Compound	Symmetry	System	Method	Remark	Result
MnSn3Br6Cl2	C2/m	-	r2SCAN+U+rVV10	-	energy above the ground-state hull 77 meV per atom; ρ_calc 4.25 g/cm³; formation energy with SOC -0.946 eV/atom
Ba3TaN3	#63	-	r2SCAN meta-GGA	without LO-TO splitting	top zone-centre optical mode 770 cm^-1
Ti2Ir2Cu2GaAl	P-4m2	-	r2SCAN meta-GGA	-	L* 76; CIELAB red-green coordinate a* 0.00; color parameter b* 8; CIELAB chroma 8
Li5VO4	#2	-	r2SCAN+U shifted to the HSE06 gap	-	zero-frequency electronic refractive index 1.81; high-frequency relative permittivity 3.28; index of refraction at 589 nm 1.84; long-wavelength birefringence 0.108; Δn(589 nm) 0.123; Abbe coefficient 34
CuWO4(100) surface	#2	O-terminated, with O, CuW, O, O and O beneath, from the bulk band edges	HSE06 hybrid DFT	-	valence band maximum below the vacuum level 8.45 eV
BaAg2GeSeS3	#8	-	HSE06+SOC	-	ratio of electrical conductivity to relaxation time along the highest-conductivity axis at 900 K without doping 0.00052 ×10¹⁸ per Ω m s; second-largest eigenvalue of the σ/τ tensor at zero doping and 900 K 0.00050 ×10¹⁸ per Ω m s; σ/τ (no doping, third principal direction, T = 900 K) 0.00029 ×10¹⁸ per Ω m s
TiIr3 on InGaAs2(001)	-	-	r2SCAN with HSE06 band edges	this method failed its lab check	n-type barrier height -0.20 eV; p-type barrier height 0.72 eV
CaMg30VO32	#123	-	r2SCAN+U	-	V 3d orbital occupancy per atom 3.6; mean energy of the filled vanadium 3d states measured from the valence band edge -1.07 eV; O 2p orbital occupancy per atom 5.5; mean energy of the filled oxygen 2p states measured from the valence band edge -4.83 eV
IrSbTe	P213	F on Te's site	r2SCAN with HSE06 band edges	further charges may be stable	(+/0) defect level above the top of the valence band 1.23 eV; (+/0) defect level below the bottom of the conduction band 0.03 eV
TbSeBr	#59	-	r2SCAN+rVV10	-	minimum Tb–Br interatomic distance 2.82 Å; minimum Tb–Se interatomic distance 2.84 Å
NbO2I	#62	-	r2SCAN+SOC	The undoped crystal's own electrons and holes change the coefficient by 10 μV/K or more up to 10¹⁸ per cm³ at 900 K, and the second set's often at heavier doping and lower temperature too. Those values hang on the gap, and on giving electrons and holes the same relaxation time. r2SCAN usually makes a gap too narrow. HSE06 gives these bands a gap of 1.67 eV	intrinsic Seebeck coefficient at 600 K -69 μV K⁻¹; intrinsic Seebeck coefficient at 900 K -33 μV K⁻¹
rynersonite (CaTa2O6)	-	valence-band holes	r2SCAN+SOC	The holes are so heavy that they may hop rather than move in bands, which the calculation assumes	maximum PF/τ at 600 K 15 ×10¹⁰ W/(m K² s); maximum PF/τ at 900 K 18 ×10¹⁰ W/(m K² s)